| compound | symmetry | method | shear modulus G [GPa] | Young's modulus of elasticity [GPa] |
|---|---|---|---|---|
| MnK6Te4 | P63mc, #186 | r2SCAN meta-GGA | 8 | 21 |
| FeSe | P4/nmm, #129 | r2SCAN meta-GGA | 14 | 34 |